Task: estimate the r2SCAN+rVV10 result for Y2SbO5 (space group P21/m).
Answer: magnetic moment 0.00 μB/formula unit

Q: What does GGA-PBE give for LiRh2SbO6 (space group P312)?
A: The magnetic moment is 0.00 μB/formula unit.

Q: What does r2SCAN+rVV10 give for Fe5Ni (space group Cmmm)?
A: The magnetic moment is 14.55 μB/formula unit.

Task: estimate the r2SCAN+rVV10 result for K3ReO4 (space group I-42m).
Answer: magnetic moment 0.00 μB/formula unit

Task: estimate the r2SCAN+U result for CrFeO3 (space group R-3).
Answer: magnetic moment 2.0 μB/formula unit

Q: What does HSE give for BiSn (space group R3m)?
A: The magnetic moment is 0.00 μB/formula unit.

Q: What does GGA-PBE give for V2Pt (space group P-62m)?
A: The magnetic moment is 0.00 μB/formula unit.

Task: estimate the r2SCAN+U result for MnO (space group P21/c).
Answer: magnetic moment 0.00 μB/formula unit